In the lab, unstrained TiRh3 (Pm-3m) shows a band gap of 0 eV (a metal, no gap). According to DFT-HSE06, TiRh3 (Pm-3m) (+3% uniaxial strain along [111]) has a calculated bandgap energy of 0.00 eV. According to DFT-r2SCAN, NbMnCoPt (Pmmm) has an interband contribution to ε_2 at 0.5 eV of 24, an interband contribution to ε_2 at 0.75 eV of 19, an interband contribution to ε_2 at 1 eV of 20, an interband contribution to ε_2 at 1.25 eV of 26, an interband contribution to ε_2 at 1.5 eV of 35 and an interband contribution to ε_2 at 2 eV of 41. According to DFT-PBEsol, Cs2AuBr (R-3m) has a minimum optical phonon frequency ω_min at the Γ point (imaginary modes negative) of 42.67 cm^-1, an average electronic part of the relative permittivity of 3.208, a n_avg (long-wavelength limit, mean over directions) of 1.791 and a birefringence Δn (n_e − n_o) of -0.015. According to DFT-r2SCAN, hafnium platinum nickel silicide (Hf3Pt2NiSi3) (Imm2) has a formation energy of -1.03 eV/atom. At the r2SCAN+rVV10 level, Ca6FP3 (Cmc21) shows a resistivity–mean free path product along the worst axis of 93.3 ×10⁻¹⁶ Ω m² and a current spin polarization of 68 %. According to DFT-HSE06, BaCaOSb2Sr2 (I4mm) has a calculated bandgap energy of 1.48 eV. According to DFT-r2SCAN, a neutral Ta monovacancy (V(Ta)) in σ-AlTa2 (site 8j at 0.18 0.18 0.25, Ta-rich) has a formation energy before geometry optimization of 3.35 eV and a total moment difference (final − initial) of 0.0 μB. According to r2SCAN and r2SCAN+rVV10, F4Sb (P21/c) has an ε_∞ of 2.42, a lattice contribution to the static dielectric constant of 12.8, an index of refraction of 1.56, a birefringence Δn of 0.085, a sub-gap reflectivity R of 0.047 and an α_e of 5.79 Å³ per formula unit. At the DFT-r2SCAN level, tungsten manganese aluminum silicide (WMn3Al4Si4) (C2) shows a modulus of elasticity in shear of 102 GPa and a Young's modulus of elasticity of 244 GPa. At the DFT-r2SCAN level, half-Heusler BiCoHf (F-43m) (remark: signs depend on the cell's orientation) shows a purely electronic Pockels coefficient r41 of 1.64 pm/V. At the DFT-r2SCAN level, the Au-Ag-In-Sn compound AuAg2InSn4 (P-3m1) shows a ρ_calc of 8.514 g cm⁻³, a mean distance to the closest neighbouring atom of 2.836 angstrom, a lattice parameter a of 4.484 angstrom, a cell length c of 11.23 angstrom and an average Ag-site bond length (8 nearest neighbors) of 2.893 angstrom. According to r2SCAN+rVV10, BaGeSe3 (Cmce) (at 300 K) has a median mean free path of heat-carrying phonons of 11 nm, a v_median of heat-carrying phonons of 1.6 km/s and a median τ of heat-carrying phonons of 4.8 ps.